{"compound": "Ge₅SbTe₇", "space_group": "Cm", "method": "r²SCAN+rVV10", "unit-cell volume (52 atoms) [Å³]": 1461}